compound	symmetry	case	functional	result
RbSb2	C2/m, no. 12	selenium at the antimony position, site 4i at 0.43 0 0.18, in the growth that favours it most	r2SCAN+rVV10 with HSE06 band edges	formation energy with Fermi level at valence band top (charge +1) 0.86 eV; formation energy with Fermi level at valence band top (charge 0) 1.08 eV; formation energy with Fermi level at valence band top (charge -1) 1.45 eV
TlCu3S2	C2/m	-	r2SCAN meta-GGA	elastic constant (C46) 5.5 GPa
ordered Hf0.5Ti0.5Al3	P-6m2, no. 187	-	HSE06 hybrid DFT	energy of formation -0.3 eV/atom
Zr3MnRh2	Cmmm	-	r2SCAN meta-GGA	volume 18 Å³/atom
Na2HgSnCl6	R3	-	WC	hole mass (harmonic mean over directions) 1.195 m_e
Y2Pt3InGa4	P-4m2, no. 115	-	r2SCAN meta-GGA	absorption of a small sphere in water (400 to 700 nm) 21 μm²/μm³; absorption of a small sphere in water (700 to 1350 nm) 6.1 μm²/μm³
HfNbSe3Te	P3m1, no. 156	-	r2SCAN+rVV10	bulk modulus 36 GPa
4H-SiC	-	aluminum at the carbon position, site 2b at 1/3 2/3 0.44, in the growth that favours it most	r2SCAN with HSE06 band edges	formation energy with Fermi level at valence band top (charge +3) 4.62 eV; formation energy with Fermi level at valence band top (charge +2) 5.08 eV; formation energy with Fermi level at valence band top (charge +1) 5.83 eV